First-principles data

## BaYF5 in C2/c, No. 15, mobile holes (h⁺)
r²SCAN + SOC results
remark: The holes are so heavy that they may hop rather than move in bands, which the calculation assumes
Seebeck coefficient at 600 K and a carrier concentration of 1e+18 cm⁻³: 825 uV/K
Seebeck coefficient at 600 K and a carrier concentration of 1e+19 cm⁻³: 627 uV/K
Seebeck coefficient at 600 K and a carrier concentration of 1e+20 cm⁻³: 429 uV/K
Seebeck coefficient at 600 K and a carrier concentration of 1e+21 cm⁻³: 237 uV/K

## CsOH in Pnma, holes
r²SCAN + SOC results
Seebeck coefficient at 600 K and a carrier concentration of 1e+18 cm⁻³: 880 uV/K
Seebeck coefficient at 600 K and a carrier concentration of 1e+19 cm⁻³: 681 uV/K
Seebeck coefficient at 600 K and a carrier concentration of 1e+20 cm⁻³: 483 uV/K
Seebeck coefficient at 600 K and a carrier concentration of 1e+21 cm⁻³: 285 uV/K

## CuInTeS in I2_12_12_1, No. 24, electron carriers
r²SCAN + SOC results
remark: The undoped crystal's own electrons and holes change the coefficient by 10 μV/K or more up to 10¹⁸ per cm³ at 600 K and up to 10¹⁹ at 900 K, and the second set's often at heavier doping and lower temperature too. Those values hang on the gap, and on giving electrons and holes the same relaxation time. r2SCAN usually makes a gap too narrow. HSE06 gives these bands a gap of 0.71 eV
Seebeck coefficient at 600 K and a carrier concentration of 1e+18 cm⁻³: -143 uV/K
Seebeck coefficient at 600 K and a carrier concentration of 1e+19 cm⁻³: -114 uV/K
Seebeck coefficient at 600 K and a carrier concentration of 1e+20 cm⁻³: -67 uV/K

## RbCd(CO3)F in P-6c2, No. 188, mobile holes (h⁺)
r²SCAN + SOC results
remark: The holes are so heavy that they may hop rather than move in bands, which the calculation assumes
Seebeck coefficient at 600 K and a carrier concentration of 1e+18 cm⁻³: 884 uV/K
Seebeck coefficient at 600 K and a carrier concentration of 1e+19 cm⁻³: 685 uV/K
Seebeck coefficient at 600 K and a carrier concentration of 1e+20 cm⁻³: 486 uV/K
Seebeck coefficient at 600 K and a carrier concentration of 1e+21 cm⁻³: 286 uV/K

## C10H10LiNO3 in C2, electrons
r²SCAN + SOC results
Seebeck coefficient at 600 K and a carrier concentration of 1e+18 cm⁻³: -759 uV/K
Seebeck coefficient at 600 K and a carrier concentration of 1e+19 cm⁻³: -560 uV/K
Seebeck coefficient at 600 K and a carrier concentration of 1e+20 cm⁻³: -361 uV/K
Seebeck coefficient at 600 K and a carrier concentration of 1e+21 cm⁻³: -153 uV/K

## ordered Mg0.5Cd0.5SnP2 in I-4, No. 82, electron carriers
r²SCAN + SOC results
Seebeck coefficient at 600 K and a carrier concentration of 1e+18 cm⁻³: -333 uV/K
Seebeck coefficient at 600 K and a carrier concentration of 1e+19 cm⁻³: -160 uV/K
Seebeck coefficient at 600 K and a carrier concentration of 1e+20 cm⁻³: -107 uV/K

## ordered Hf0.75Zr0.25O2 in P-1, No. 2, mobile holes (h⁺)
r²SCAN + SOC results
Seebeck coefficient at 600 K and a carrier concentration of 1e+18 cm⁻³: 756 uV/K
Seebeck coefficient at 600 K and a carrier concentration of 1e+19 cm⁻³: 557 uV/K
Seebeck coefficient at 600 K and a carrier concentration of 1e+20 cm⁻³: 359 uV/K
Seebeck coefficient at 600 K and a carrier concentration of 1e+21 cm⁻³: 163 uV/K

## Ba(N3)2 (barium diazide) in P2_1/m, No. 11, mobile holes (h⁺)
HSE06 + SOC results
Seebeck coefficient at 600 K and a carrier concentration of 1e+18 cm⁻³: 785 uV/K
Seebeck coefficient at 600 K and a carrier concentration of 1e+19 cm⁻³: 587 uV/K
Seebeck coefficient at 600 K and a carrier concentration of 1e+20 cm⁻³: 390 uV/K
Seebeck coefficient at 600 K and a carrier concentration of 1e+21 cm⁻³: 204 uV/K

## Pb4ZrTi3O12 in I4mm, holes
HSE06 + SOC results
Seebeck coefficient at 600 K and a carrier concentration of 1e+18 cm⁻³: 579 uV/K
Seebeck coefficient at 600 K and a carrier concentration of 1e+19 cm⁻³: 382 uV/K
Seebeck coefficient at 600 K and a carrier concentration of 1e+20 cm⁻³: 193 uV/K
Seebeck coefficient at 600 K and a carrier concentration of 1e+21 cm⁻³: 60 uV/K

## AgHg2BS4 in Pmn2_1, No. 31, electron carriers
HSE06 + SOC results
Seebeck coefficient at 600 K and a carrier concentration of 1e+18 cm⁻³: -359 uV/K
Seebeck coefficient at 600 K and a carrier concentration of 1e+19 cm⁻³: -175 uV/K
Seebeck coefficient at 600 K and a carrier concentration of 1e+20 cm⁻³: -56 uV/K

## BaCuScTeSe2 in Cmcm, No. 63, mobile holes (h⁺)
r²SCAN + SOC results
remark: The undoped crystal's own electrons and holes change the coefficient by 10 μV/K or more up to 10¹⁸ per cm³ at 600 K and up to 10¹⁹ at 900 K, and the second set's often at heavier doping and lower temperature too. Those values hang on the gap, and on giving electrons and holes the same relaxation time. r2SCAN usually makes a gap too narrow. HSE06 gives these bands a gap of 0.93 eV
Seebeck coefficient at 600 K and a carrier concentration of 1e+18 cm⁻³: 426 uV/K
Seebeck coefficient at 600 K and a carrier concentration of 1e+19 cm⁻³: 326 uV/K
Seebeck coefficient at 600 K and a carrier concentration of 1e+20 cm⁻³: 153 uV/K
Seebeck coefficient at 600 K and a carrier concentration of 1e+21 cm⁻³: 53 uV/K

## chalcopyrite silver selenogallate, electron carriers
r²SCAN + SOC results
Seebeck coefficient at 600 K and a carrier concentration of 1e+18 cm⁻³: -300 uV/K
Seebeck coefficient at 600 K and a carrier concentration of 1e+19 cm⁻³: -130 uV/K
Seebeck coefficient at 600 K and a carrier concentration of 1e+20 cm⁻³: -42 uV/K

## TiNiGe in Pnma, holes
r²SCAN + SOC results
remark: The undoped crystal's own electrons and holes change the coefficient by 10 μV/K or more up to 10²¹ per cm³ at 300 K, up to 10²¹ at 600 K and up to 10²¹ at 900 K, and the second set's often at heavier doping and lower temperature too. Those values, of which some even have their sign reversed, hang on the overlap, and on giving electrons and holes the same relaxation time. HSE06 gives these bands no gap
Seebeck coefficient at 600 K and a carrier concentration of 1e+18 cm⁻³: -33 uV/K
Seebeck coefficient at 600 K and a carrier concentration of 1e+19 cm⁻³: -32 uV/K
Seebeck coefficient at 600 K and a carrier concentration of 1e+20 cm⁻³: -25 uV/K
Seebeck coefficient at 600 K and a carrier concentration of 1e+21 cm⁻³: 37 uV/K

## Ag2S (disilver sulfide) in Cmcm, No. 63, electron carriers
r²SCAN + SOC results
Seebeck coefficient at 600 K and a carrier concentration of 1e+18 cm⁻³: -486 uV/K
Seebeck coefficient at 600 K and a carrier concentration of 1e+19 cm⁻³: -291 uV/K
Seebeck coefficient at 600 K and a carrier concentration of 1e+20 cm⁻³: -128 uV/K
Seebeck coefficient at 600 K and a carrier concentration of 1e+21 cm⁻³: -75 uV/K

## Sr3Pt2O6 in C2/c, No. 15, mobile holes (h⁺)
HSE06 + SOC results
remark: The holes are so heavy that they may hop rather than move in bands, which the calculation assumes
Seebeck coefficient at 600 K and a carrier concentration of 1e+18 cm⁻³: 777 uV/K
Seebeck coefficient at 600 K and a carrier concentration of 1e+19 cm⁻³: 579 uV/K
Seebeck coefficient at 600 K and a carrier concentration of 1e+20 cm⁻³: 380 uV/K
Seebeck coefficient at 600 K and a carrier concentration of 1e+21 cm⁻³: 184 uV/K

## Ca2BiIrO8 in Cmmm, No. 65, mobile holes (h⁺)
r²SCAN + SOC results
remark: The undoped crystal's own electrons and holes change the coefficient by 10 μV/K or more up to 10¹⁹ per cm³ at 600 K and up to 10²⁰ at 900 K, and the second set's often at heavier doping and lower temperature too. Those values hang on the gap, and on giving electrons and holes the same relaxation time. r2SCAN usually makes a gap too narrow. HSE06 gives these bands a gap of 1.25 eV
Seebeck coefficient at 600 K and a carrier concentration of 1e+18 cm⁻³: 260 uV/K
Seebeck coefficient at 600 K and a carrier concentration of 1e+19 cm⁻³: 337 uV/K
Seebeck coefficient at 600 K and a carrier concentration of 1e+20 cm⁻³: 347 uV/K
Seebeck coefficient at 600 K and a carrier concentration of 1e+21 cm⁻³: 155 uV/K

## Cs2Li2GeO4 in P-1, No. 2, mobile holes (h⁺)
HSE06 + SOC results
remark: The holes are so heavy that they may hop rather than move in bands, which the calculation assumes
Seebeck coefficient at 600 K and a carrier concentration of 1e+18 cm⁻³: 776 uV/K
Seebeck coefficient at 600 K and a carrier concentration of 1e+19 cm⁻³: 578 uV/K
Seebeck coefficient at 600 K and a carrier concentration of 1e+20 cm⁻³: 380 uV/K
Seebeck coefficient at 600 K and a carrier concentration of 1e+21 cm⁻³: 185 uV/K

## BaBOF3 in P21/c, holes
r²SCAN + SOC results
remark: The holes are so heavy that they may hop rather than move in bands, which the calculation assumes
Seebeck coefficient at 600 K and a carrier concentration of 1e+18 cm⁻³: 789 uV/K
Seebeck coefficient at 600 K and a carrier concentration of 1e+19 cm⁻³: 591 uV/K
Seebeck coefficient at 600 K and a carrier concentration of 1e+20 cm⁻³: 392 uV/K
Seebeck coefficient at 600 K and a carrier concentration of 1e+21 cm⁻³: 196 uV/K

## SrLaGa3O7 in Cmm2, No. 35, mobile holes (h⁺)
r²SCAN + SOC results
Seebeck coefficient at 600 K and a carrier concentration of 1e+18 cm⁻³: 740 uV/K
Seebeck coefficient at 600 K and a carrier concentration of 1e+19 cm⁻³: 542 uV/K
Seebeck coefficient at 600 K and a carrier concentration of 1e+20 cm⁻³: 346 uV/K
Seebeck coefficient at 600 K and a carrier concentration of 1e+21 cm⁻³: 162 uV/K

## ErSeI in Pmmn, No. 59, electron carriers
r²SCAN + SOC results
Seebeck coefficient at 600 K and a carrier concentration of 1e+18 cm⁻³: -700 uV/K
Seebeck coefficient at 600 K and a carrier concentration of 1e+19 cm⁻³: -503 uV/K
Seebeck coefficient at 600 K and a carrier concentration of 1e+20 cm⁻³: -311 uV/K
Seebeck coefficient at 600 K and a carrier concentration of 1e+21 cm⁻³: -143 uV/K

## Ag3PTe4 in Pmn2_1, No. 31, electron carriers
HSE06 + SOC results
Seebeck coefficient at 600 K and a carrier concentration of 1e+18 cm⁻³: -504 uV/K
Seebeck coefficient at 600 K and a carrier concentration of 1e+19 cm⁻³: -339 uV/K
Seebeck coefficient at 600 K and a carrier concentration of 1e+20 cm⁻³: -192 uV/K
Seebeck coefficient at 600 K and a carrier concentration of 1e+21 cm⁻³: -71 uV/K

## triclinic dimagnesium diborate, electron carriers
r²SCAN + SOC results
Seebeck coefficient at 600 K and a carrier concentration of 1e+18 cm⁻³: -491 uV/K
Seebeck coefficient at 600 K and a carrier concentration of 1e+19 cm⁻³: -296 uV/K
Seebeck coefficient at 600 K and a carrier concentration of 1e+20 cm⁻³: -123 uV/K

## BaYCuS3 in Cmcm, No. 63, mobile holes (h⁺)
r²SCAN + SOC results
Seebeck coefficient at 600 K and a carrier concentration of 1e+18 cm⁻³: 654 uV/K
Seebeck coefficient at 600 K and a carrier concentration of 1e+19 cm⁻³: 457 uV/K
Seebeck coefficient at 600 K and a carrier concentration of 1e+20 cm⁻³: 271 uV/K
Seebeck coefficient at 600 K and a carrier concentration of 1e+21 cm⁻³: 122 uV/K

## alpha-BaAl2Ge2, electron carriers
r²SCAN + SOC results
remark: The undoped crystal's own electrons and holes change the coefficient by 10 μV/K or more up to 10²⁰ per cm³ at 300 K, up to 10²⁰ at 600 K and up to 10²⁰ at 900 K, and the second set's often at heavier doping and lower temperature too. Those values hang on the overlap, and on giving electrons and holes the same relaxation time. r2SCAN can close a real gap. HSE06 gives these bands no gap
Seebeck coefficient at 600 K and a carrier concentration of 1e+18 cm⁻³: -26 uV/K
Seebeck coefficient at 600 K and a carrier concentration of 1e+19 cm⁻³: -29 uV/K
Seebeck coefficient at 600 K and a carrier concentration of 1e+20 cm⁻³: -57 uV/K
Seebeck coefficient at 600 K and a carrier concentration of 1e+21 cm⁻³: -35 uV/K